At the r2SCAN level, MgSnTeO6 (P-31c) shows a phonon free energy Fph(50 K) of 77 meV/atom, a phonon free energy Fph(100 K) of 76 meV/atom, a phonon free energy Fph(200 K) of 70 meV/atom, a phonon free energy Fph(298 K) of 58 meV/atom, a phonon free energy Fph(600 K) of -15 meV/atom and a phonon free energy Fph(1000 K) of -164 meV/atom.